Compound; Space group; Functional; Unscreened plasma frequency [eV]; Fermi velocity vF (rms) [×10⁵ m/s]; Figure of merit ρ0λ [×10⁻¹⁶ Ω m²]; Lowest plasma frequency ωp [eV]; Maximum plasma frequency [eV]; Electrical resistivity times electron mean free path (ρ·λ) for transport along the best axis [×10⁻¹⁶ Ω m²]
Ni₆Sc₂B; R-3m; r2SCAN; 2.93; 2.93; 18.1; 2.49; 3.64; 11.9